Simulation summary

BaGd2O4 (Pnma) was studied in r2SCAN meta-GGA, where its highest mode slope equals 5.3 cm-1/GPa, its highest mode Gruneisen parameter equals 1.09, its least Gruneisen parameter of modes from 50 cm-1 equals -0.2 and its bulk modulus equals 115 GPa. Ba₂Pt₄ZnGe₃ (P4̄m2) was studied in r2SCAN meta-GGA, where its nearest neighbours (Pt–Ge) equals 2.57 Å, its nearest neighbours (Pt–Zn) equals 2.59 Å and its nearest neighbours (Ba–Zn) equals 3.38 Å. Within r2SCAN meta-GGA, CaYPd₄Al₂ (P6̄m2) is found to have a width of hyperbolic range of 0.00 eV and a mean interband ε2 from 800 to 2500 nm of 29. C₂₂H₂₉BO₄ (P1) was studied in r2SCAN+rVV10, where its hole mass (along a) equals 2.8 m_e. CaPd₅Bi₂ (I4/mmm) was studied in r2SCAN meta-GGA, where its mean Bader charge (Ca) equals 1.37 e, its mean Bader charge (Pd) equals -0.43 e and its mean Bader charge (Bi) equals 0.40 e. Within r2SCAN meta-GGA, HfZr₂Au₆ (C2/m) is found to have a unscreened plasma energy of free electrons of 3.24 eV, a least unscreened plasma energy over polarisations of 2.88 eV, a lowest plasmon of 12.18 eV, a sunlight absorbed by an opaque piece of 48 %, a daylight through a 10 nm film of 23 % and a width of hyperbolic range of 0.00 eV. HgP2 (Pna21) was studied in PET-OMat-S+D3(BJ) (machine-learned potential), where its energy of formation equals 0.08 eV per atom. K2HgSiS4 (I-42m) was studied in PET-OMat-S (machine-learned potential) (remark: without LO-TO splitting), where its top optical phonon equals 494 cm⁻¹.